Bi3(TeO6)(BO3) (space group P6_3, #173), temp. 300 K
functional: r2SCAN meta-GGA
lattice thermal conductivity: 2.2 W/m·K
isotopically pure κph: 2.2 W/m·K
lattice thermal conductivity κL for 100 nm grains: 1.6 W/m·K
lattice thermal diffusivity αL: 0.98 mm²/s
isochoric heat capacity per unit volume: 2.21 MJ/(m³ K)
heat-capacity-weighted anharmonic phonon linewidth as a percentage of frequency: 2.5

CuAl5Se8 (space group F-43m), at 600 K
functional: r2SCAN meta-GGA
lattice thermal conductivity: 2.8 W/m·K
isotopically pure κph: 2.8 W/m·K
lattice thermal conductivity κL for 100 nm grains: 2.0 W/m·K
lattice thermal diffusivity αL: 1.5 mm²/s
isochoric heat capacity per unit volume: 1.94 MJ/(m³ K)
heat-capacity-weighted anharmonic phonon linewidth as a percentage of frequency: 4.8

SrMg2Sb2 (space group P-3m1), at 300 K
functional: r²SCAN+rVV10
lattice thermal conductivity: 8.1 W/m·K
isotopically pure κph: 8.3 W/m·K
lattice thermal conductivity κL for 100 nm grains: 5.2 W/m·K
lattice thermal diffusivity αL: 6.2 mm²/s
isochoric heat capacity per unit volume: 1.31 MJ/(m³ K)
heat-capacity-weighted anharmonic phonon linewidth as a percentage of frequency: 0.89

Cu6TaNbS8 (space group P-4m2, #115), temp. 600 K
functional: r2SCAN meta-GGA
a-axis lattice thermal conductivity: 1.8 W/m·K
κph ∥ b: 1.8 W/m·K
lattice thermal conductivity along [001]: 1.9 W/m·K

chromium(IV) fluoride (space group C2/c, #15), temp. 300 K
functional: r²SCAN+U+rVV10
lattice thermal conductivity along [001]: 4.6 W/m·K

low-temperature dimagnesium nickel tetrahydride, temp. 300 K
functional: r2SCAN meta-GGA
lattice thermal conductivity: 3.2 W/m·K
isotopically pure κph: 3.3 W/m·K
lattice thermal conductivity κL for 100 nm grains: 2.6 W/m·K
lattice thermal diffusivity αL: 1.3 mm²/s
isochoric heat capacity per unit volume: 2.48 MJ/(m³ K)

La3Si2O8Cl (space group C2/c), at 300 K
functional: r2SCAN meta-GGA
a-axis lattice thermal conductivity: 1.4 W/m·K
κph ∥ b: 1.5 W/m·K
lattice thermal conductivity along [001]: 1.8 W/m·K

Sr5Bi2Te2S6 (space group P-3m1, #164), temp. 300 K
functional: r²SCAN+rVV10
a-axis lattice thermal conductivity: 3.4 W/m·K
κph ∥ b: 3.4 W/m·K
lattice thermal conductivity along [001]: 0.81 W/m·K

YAlCO (space group P63mc), at 300 K
functional: r2SCAN meta-GGA
lattice thermal conductivity: 20 W/m·K
isotopically pure κph: 20 W/m·K
lattice thermal conductivity κL for 100 nm grains: 10 W/m·K
lattice thermal diffusivity αL: 8.8 mm²/s
isochoric heat capacity per unit volume: 2.32 MJ/(m³ K)
heat-capacity-weighted anharmonic phonon linewidth as a percentage of frequency: 1.3

SrAg2P4O12 (space group P4/nbm), at 600 K
functional: r2SCAN meta-GGA
lattice thermal conductivity: 1.1 W/m·K
isotopically pure κph: 1.1 W/m·K
lattice thermal conductivity κL for 100 nm grains: 1.0 W/m·K
lattice thermal diffusivity αL: 0.39 mm²/s
isochoric heat capacity per unit volume: 2.70 MJ/(m³ K)
heat-capacity-weighted anharmonic phonon linewidth as a percentage of frequency: 6.3

NbSb3O8 (space group Pc, #7), temp. 600 K
functional: r2SCAN meta-GGA
a-axis lattice thermal conductivity: 1.5 W/m·K
κph ∥ b: 2.1 W/m·K
lattice thermal conductivity along [001]: 1.8 W/m·K

beta-lanthanum disulphide, temp. 300 K
functional: r2SCAN meta-GGA
lattice thermal conductivity: 2.9 W/m·K
isotopically pure κph: 2.9 W/m·K
lattice thermal conductivity κL for 100 nm grains: 2.1 W/m·K
lattice thermal diffusivity αL: 1.7 mm²/s
isochoric heat capacity per unit volume: 1.64 MJ/(m³ K)
heat-capacity-weighted anharmonic phonon linewidth as a percentage of frequency: 1.7

ScInIrO6 (space group P-31c), at 300 K
functional: r2SCAN meta-GGA
lattice thermal conductivity: 9.6 W/m·K
isotopically pure κph: 9.6 W/m·K
lattice thermal conductivity κL for 100 nm grains: 5.5 W/m·K
lattice thermal diffusivity αL: 3.6 mm²/s
isochoric heat capacity per unit volume: 2.64 MJ/(m³ K)
heat-capacity-weighted anharmonic phonon linewidth as a percentage of frequency: 1.4

Sr2PtSnO6 (space group P21/c), at 300 K
functional: r2SCAN meta-GGA
lattice thermal conductivity: 3.8 W/m·K
isotopically pure κph: 3.8 W/m·K
lattice thermal conductivity κL for 100 nm grains: 2.9 W/m·K
lattice thermal diffusivity αL: 1.4 mm²/s
isochoric heat capacity per unit volume: 2.61 MJ/(m³ K)
heat-capacity-weighted anharmonic phonon linewidth as a percentage of frequency: 3.0

BaZnO2 (space group P3121), at 300 K
functional: r2SCAN meta-GGA
a-axis lattice thermal conductivity: 2.7 W/m·K
κph ∥ b: 2.7 W/m·K
lattice thermal conductivity along [001]: 3.1 W/m·K

PtSeS (space group P21/m), at 300 K
functional: r²SCAN+rVV10
a-axis lattice thermal conductivity: 2.9 W/m·K
κph ∥ b: 78 W/m·K
lattice thermal conductivity along [001]: 67 W/m·K

CaScO(BO3) (space group Pnma, #62), temp. 300 K
functional: r2SCAN meta-GGA
lattice thermal conductivity: 3.2 W/m·K
isotopically pure κph: 3.3 W/m·K
lattice thermal conductivity κL for 100 nm grains: 2.6 W/m·K
lattice thermal diffusivity αL: 1.3 mm²/s
isochoric heat capacity per unit volume: 2.45 MJ/(m³ K)
heat-capacity-weighted anharmonic phonon linewidth as a percentage of frequency: 4.8

PdGeF6 (space group P-31c, #163), temp. 600 K
functional: r2SCAN meta-GGA
lattice thermal conductivity: 3.0 W/m·K
isotopically pure κph: 3.0 W/m·K
lattice thermal conductivity κL for 100 nm grains: 2.4 W/m·K
lattice thermal diffusivity αL: 0.94 mm²/s
isochoric heat capacity per unit volume: 3.22 MJ/(m³ K)
heat-capacity-weighted anharmonic phonon linewidth as a percentage of frequency: 5.1

ZnSeF (space group C2, #5), temp. 300 K
functional: r2SCAN meta-GGA
a-axis lattice thermal conductivity: 3.2 W/m·K
κph ∥ b: 1.7 W/m·K
lattice thermal conductivity along [001]: 2.5 W/m·K

rubidium nickel trichloride (space group P6_3/mmc, #194), temp. 300 K
functional: r²SCAN+U
a-axis lattice thermal conductivity: 0.43 W/m·K
κph ∥ b: 0.43 W/m·K
lattice thermal conductivity along [001]: 3.2 W/m·K

MgFe3Cr8O16 (space group P-4m2, #115), temp. 600 K
functional: r²SCAN+U
lattice thermal conductivity: 8.4 W/m·K
isotopically pure κph: 8.4 W/m·K
lattice thermal conductivity κL for 100 nm grains: 5.0 W/m·K
lattice thermal diffusivity αL: 2.3 mm²/s
isochoric heat capacity per unit volume: 3.61 MJ/(m³ K)
heat-capacity-weighted anharmonic phonon linewidth as a percentage of frequency: 1.8

ZnIn2SnO6 (space group R3, #146), temp. 300 K
functional: r2SCAN meta-GGA
a-axis lattice thermal conductivity: 7.1 W/m·K
κph ∥ b: 7.1 W/m·K
lattice thermal conductivity along [001]: 6.8 W/m·K

Cr3Sn2Se8 (space group C2/m, #12), temp. 600 K
functional: r2SCAN meta-GGA
remark: metallic, and in good metals electrons carry most of the heat; the lattice part leaves out scattering by electrons, so may be too high
a-axis lattice thermal conductivity: 1.1 W/m·K
κph ∥ b: 1.4 W/m·K
lattice thermal conductivity along [001]: 0.82 W/m·K

Ba3UVS6 (space group R-3c), at 300 K
functional: r²SCAN+rVV10
lattice thermal conductivity: 1.9 W/m·K
isotopically pure κph: 1.9 W/m·K
lattice thermal conductivity κL for 100 nm grains: 1.3 W/m·K
lattice thermal diffusivity αL: 1.3 mm²/s
isochoric heat capacity per unit volume: 1.51 MJ/(m³ K)
heat-capacity-weighted anharmonic phonon linewidth as a percentage of frequency: 2.2

β-gallium mononitride, temp. 600 K
functional: r2SCAN meta-GGA
lattice thermal conductivity: 100 W/m·K
isotopically pure κph: 120 W/m·K
lattice thermal conductivity κL for 100 nm grains: 47 W/m·K
lattice thermal diffusivity αL: 31 mm²/s
isochoric heat capacity per unit volume: 3.29 MJ/(m³ K)
heat-capacity-weighted anharmonic phonon linewidth as a percentage of frequency: 0.42

TbBi2O4Cl (space group P4/mmm, #123), temp. 600 K
functional: r2SCAN meta-GGA
lattice thermal conductivity: 3.3 W/m·K
isotopically pure κph: 3.3 W/m·K
lattice thermal conductivity κL for 100 nm grains: 2.8 W/m·K
lattice thermal diffusivity αL: 1.4 mm²/s
isochoric heat capacity per unit volume: 2.36 MJ/(m³ K)
heat-capacity-weighted anharmonic phonon linewidth as a percentage of frequency: 6.4

SrPd3O6 (space group Cmmm), at 300 K
functional: r2SCAN meta-GGA
lattice thermal conductivity: 35 W/m·K
isotopically pure κph: 36 W/m·K
lattice thermal conductivity κL for 100 nm grains: 15 W/m·K
lattice thermal diffusivity αL: 13 mm²/s
isochoric heat capacity per unit volume: 2.60 MJ/(m³ K)
heat-capacity-weighted anharmonic phonon linewidth as a percentage of frequency: 0.56

MgZnPdO4 (space group Imma, #74), temp. 600 K
functional: r2SCAN meta-GGA
lattice thermal conductivity: 12 W/m·K
isotopically pure κph: 12 W/m·K
lattice thermal conductivity κL for 100 nm grains: 6.8 W/m·K
lattice thermal diffusivity αL: 3.3 mm²/s
isochoric heat capacity per unit volume: 3.53 MJ/(m³ K)
heat-capacity-weighted anharmonic phonon linewidth as a percentage of frequency: 1.9

orthorhombic yttrium orthocobaltite, temp. 600 K
functional: r²SCAN+U
a-axis lattice thermal conductivity: 5.2 W/m·K
κph ∥ b: 5.0 W/m·K
lattice thermal conductivity along [001]: 5.1 W/m·K

Ba2ZnSnS5 (space group Cmc21), at 600 K
functional: r²SCAN+rVV10
lattice thermal conductivity: 0.85 W/m·K
isotopically pure κph: 0.86 W/m·K
lattice thermal conductivity κL for 100 nm grains: 0.72 W/m·K
lattice thermal diffusivity αL: 0.53 mm²/s
isochoric heat capacity per unit volume: 1.61 MJ/(m³ K)
heat-capacity-weighted anharmonic phonon linewidth as a percentage of frequency: 7.5

zinc selenate (space group Cmcm, #63), temp. 300 K
functional: r2SCAN meta-GGA
a-axis lattice thermal conductivity: 4.1 W/m·K
κph ∥ b: 3.0 W/m·K
lattice thermal conductivity along [001]: 2.7 W/m·K

Cs2Se3 (space group Cmc2_1, #36), temp. 300 K
functional: r²SCAN+rVV10
a-axis lattice thermal conductivity: 0.57 W/m·K
κph ∥ b: 0.60 W/m·K
lattice thermal conductivity along [001]: 0.47 W/m·K